First-principles data

Crystal; Space group; System; Method; Remark; Result
Hf2RhIrAs2; Pm; P on As's site, site 1b at 0.62 0.5 0.38, in the growth that favours it most; r²SCAN with HSE06 band edges; -; formation energy (charge 0, Fermi level at VBM) 0.65 eV
NdScO3(100) grown on Ge(110); -; -; r²SCAN+rVV10; -; "work per unit area to separate the interface into two free surfaces 1.44 J/m²; minimum distance across the interface d_min 1.92 Å; interface dipole potential -1.50 eV"
CaPtO3; Pnma; -; r²SCAN; -; "average Ca vibrational frequency ω_av 235 cm⁻¹; average Pt vibrational frequency ω_av 186 cm⁻¹; average O vibrational frequency ω_av 438 cm⁻¹"
P63/mcm Nb5N6(10-10) on I41/a SrMoO4(001); -; -; r²SCAN+rVV10; this method failed a lab check: work of separation; work per unit area to separate the interface into two free surfaces 1.96 J/m²
amorphous Hf–Zr–Y–O (15.1 at.% Hf, 13.7 at.% Zr, 5.5 at.% Y and 65.8 at.% O); -; -; r²SCAN+rVV10; "a learned potential made the glass; this method failed its lab check; its conductivities tend to be low"; "κ_AF at 100 K 0.438 W/m·K; κ_AF at 150 K 0.618 W/m·K; κ_AF at 200 K 0.750 W/m·K; κ_AF at 250 K 0.842 W/m·K; κ_AF at 400 K 0.987 W/m·K; κ_AF at 500 K 1.03 W/m·K"
PtIn4; P4/nbm; (101) facet, 8.5 Å thin film; HSE; doubtful: it includes the strain energy of another functional's geometry; surface energy σ 0.64 J/m²
Ni4ZnSb; C2/m; -; r²SCAN; -; "rigidity modulus 50.9 GPa; tensile modulus 139 GPa; Poisson's ratio (μ) 0.37; crystallographic density D_x 9.44 g cm⁻³; inverse volume compressibility 175 GPa; A^U 1.6"
Ti6CrCo5; Cmmm; -; r²SCAN; -; "rigidity modulus 86.1 GPa; tensile modulus 219 GPa; Poisson's ratio (μ) 0.27; crystallographic density D_x 6.60 g cm⁻³; inverse volume compressibility 161 GPa; A^U 0.05"
Bi2CmO4At; P4/mmm; -; r²SCAN; -; "Bi–O nearest-neighbor distance 2.26 Å; minimum Cm–O interatomic distance 2.46 Å; Bi–At nearest-neighbor distance 3.73 Å"
LuBiO4; P21/c; -; r²SCAN with spin–orbit coupling; "The undoped crystal's own electrons and holes change the coefficient by 10 μV/K or more up to 10¹⁹ per cm³ at 900 K, and the second set's often at heavier doping and lower temperature too. Those values, of which some even have their sign reversed, hang on the gap, and on giving electrons and holes the same relaxation time. r2SCAN usually makes a gap too narrow. HSE06 gives these bands a gap of 2.15 eV; The holes are so heavy that they may hop rather than move in bands, which the calculation assumes"; "intrinsic S(900 K) along the σ_max axis -536 μV K⁻¹; Seebeck coefficient S of the undoped material at 900 K along the axis of second-highest conductivity -606 μV K⁻¹; thermoelectric power of the undoped crystal along its least conducting principal axis at 900 K -605 μV K⁻¹"
Ca2Rh6B; Fm-3m; -; r²SCAN; -; "ε_2^inter(3 eV) 7.9; ε_2^inter(5 eV) 7.3"
rhombohedral B4C; R-3m; N on C's site, site 6c at 0 0 0.11; DD-RSH-CAM; -; "(1+/0) thermodynamic transition level above the valence band edge 1.53 eV; (1+/0) thermodynamic transition level below the conduction band edge 1.14 eV; (0/1−) thermodynamic transition level above the valence band edge 2.59 eV; (0/1−) thermodynamic transition level below the conduction band edge 0.08 eV"
AuTi4S8; F-43m; -; r²SCAN; -; "volume-normalized absorption cross section of a small nanosphere in water (400–700 nm) 16 μm²/μm³; volume-normalized absorption cross section of a small nanosphere in water (700–1350 nm) 5.7 μm²/μm³"
K3ZnMn2F9; P-3m1; -; r²SCAN with spin–orbit coupling; -; "magnetic anisotropy constant K -0.035 MJ/m³; magnetic anisotropy energy (MAE) -0.023 meV per magnetic atom"
La2HfN2Se2; I4/mmm; hole carriers; HSE06 with spin–orbit coupling; -; "Seebeck coefficient (1e+18 cm⁻³ doping, 900 K) 581 μV K⁻¹; Seebeck coefficient (1e+19 cm⁻³ doping, 900 K) 385 μV K⁻¹; Seebeck coefficient (1e+20 cm⁻³ doping, 900 K) 206 μV K⁻¹; Seebeck coefficient (1e+21 cm⁻³ doping, 900 K) 77 μV K⁻¹"
Ag5Au4Al2; P2/m; -; r²SCAN; -; DOS at the Fermi level 0.25 per eV per atom
CaY4Au5; P4/mmm; -; r²SCAN; -; bulk modulus B 82 GPa
c-silicon; -; Bi(Si)-Bi(Si) complex; r²SCAN; -; "(2+/1+) thermodynamic transition level above the valence band edge 0.48 eV; (1+/0) thermodynamic transition level above the valence band edge 0.63 eV"
Hf2RuNi; P4/mmm; -; PET-OMat-S (machine-learned potential); -; bulk modulus B 167 GPa
Ti3Mo3Ge2Si; P-62m; -; HSE; without LO-TO splitting; highest Γ-point phonon frequency 451 cm⁻¹
Pt5Zn; P4/mmm; -; vdW-DF-C09; -; formation energy from the elements -0.20 eV/atom
Cs2Au2HfSe4; C222; -; HSE; -; calculated band gap 1.86 eV
pentacene (C22H14); P21; Al(C) center, Wyckoff position 2a (0.45, 0.62, 0.85); HSE; -; "(1+/0) thermodynamic transition level above the valence band edge 0.02 eV; (1+/0) thermodynamic transition level below the conduction band edge 2.94 eV; (0/1−) thermodynamic transition level above the valence band edge 2.01 eV; (0/1−) thermodynamic transition level below the conduction band edge 0.95 eV"
hexagonal lanthanum oxide; -; Zr(La)-Si(La) complex; r²SCAN; the host may rearrange around Si_La–Zr_La(0); metastable (0/1−) thermodynamic transition level above the valence band edge 4.04 eV